{"formula": "CrPtTe2", "sg": "P-3m1", "xc": "DFT-PBEsol", "volume of the conventional unit cell (4 atoms) [Å³]": 84.41}